According to PBEsol, Co₂Ag₂Cu (space group R3m, no. 160) has a volume of the conventional unit cell (hexagonal axes, Z = 3) of 199.1 Å³ and a volume per atom of 13.27 Å³. According to non-SCC DFTB (tight binding), SiC (space group P63/mmc) has a volume of the conventional unit cell (Z = 2) of 46.02 Å³. At the r2SCAN level, Pd₄Sn₃ (space group I4/mmm, no. 139) shows a volume of the conventional unit cell of 250.7 Å³ and a number of formula units Z of 2. At the r2SCAN level, LiNdHoIn (space group F4̄3m, no. 216) shows a volume of the conventional unit cell (Z = 4) of 431.5 Å³. At the r2SCAN level, Li₃Au₃Sn₂ (space group R3m, no. 160) shows a volume of the conventional unit cell (hexagonal axes, Z = 3) of 429.8 Å³ and a volume per atom of 17.91 Å³. According to PBEsol, LaYCuZn (space group P4mm, no. 99) has a volume of the conventional unit cell of 89.68 Å³ and a number of formula units Z of 1. At the PBEsol level, Cu₃PBi (space group P6̄m2, no. 187) shows a volume of the conventional unit cell (Z = 1) of 97.07 Å³. According to PW91, BaSrTiSnO6 (space group Pmmm) has a volume of the conventional unit cell (Z = 1) of 134.5 Å³. According to PBEsol, K₃CrO₈ (space group I4̄2m, no. 121) has a volume of the conventional unit cell of 337.5 Å³ and a number of formula units Z of 2. At the HSE06 level, Hf₂ZrInC (space group P4/mmm, no. 123) shows a volume of the conventional unit cell of 92.32 Å³ and a number of atoms in the cell of 5. According to r2SCAN+rVV10, AcVF₆ (space group R3̄, no. 148) has a volume of the conventional unit cell (hexagonal axes) of 299.0 Å³, a number of formula units Z of 3 and a volume per atom of 12.46 Å³. According to PBEsol, Nb₂AlB₆ (space group P6/mmm, no. 191) has a volume of the conventional unit cell of 80.28 Å³ and a number of atoms in the cell of 9. At the r2SCAN+rVV10 level, Mg₅O₃Se₂ (space group P4̄2m, no. 111) shows a volume of the conventional unit cell of 662.8 Å³, a number of atoms in the cell of 40 and a volume per atom of 16.57 Å³. At the r2SCAN level, Ag₂HfIrO₅ (space group P4₂/mcm, no. 132) shows a volume of the conventional unit cell (Z = 2) of 273.8 Å³ and a volume per atom of 15.21 Å³. According to r2SCAN+rVV10, Sr₂Zr₂N₅ (space group P4/mmm, no. 123) has a volume of the conventional unit cell of 146.7 Å³ and a number of formula units Z of 1. According to SOGGA, LiSnAs (space group R3̄m, no. 166) has a volume of the conventional unit cell (hexagonal axes, 18 atoms) of 384.6 Å³.